Simulation summary

DFT (r2SCAN) run on tetragonal CrAl (P4/nmm) finished: volume of the conventional unit cell (Z = 2) = 54.44 Å³
r2SCAN+rVV10 run on Ga2UO6 (Cm) finished: volume of the unit cell (18 atoms) = 216.7 Å³, volume per atom = 12.04 Å³
DFT-PBEsol run on rhombohedral SrAg2PbCl6 (R-3) finished: unit cell volume (hexagonal axes) = 846.2 Å³, number of atoms in the cell = 30
DFT-PBE run on cubic U4As3 (I-43d) finished: cell volume (28 atoms) = 626.9 Å³